Computed values

With r2SCAN, we obtain for VMn2Al5 (space group I4/mmm) (remark: doubtful) a total magnetic moment of 4.40 μB/formula unit. Calculations on Heusler SnVFe₂ with PBE+D3 (remark: in its own antiferromagnetic order) yield a total magnetic moment per formula unit of 0.00 μB. With PBEsol, we obtain for Mo₂Ta₂C₃ (space group C2/m, No. 12) a total spin moment of 0.00 μB per formula unit. Calculations on Ca2Rh3Si5 (space group C2/c) with r2SCAN yield a total spin moment of 0.00 μB per formula unit. Calculations on Se₆BrCl₂ (space group Cm, No. 8) with r²SCAN+rVV10 yield a net moment per formula unit of 0.00 μB. Calculations on nickel pyrovanadate (space group C2/m, No. 12) with r²SCAN+U yield a magnetic moment of 0.00 μB/formula unit. Calculations on manganese(III) arsenate (space group Cmmm, No. 65) with r²SCAN+U yield a net moment of 0.00 μB/formula unit. Calculations on TaTlO₃ (space group R3m, No. 160) with r2SCAN yield a net magnetic moment per f.u. of 0.00 μ_B.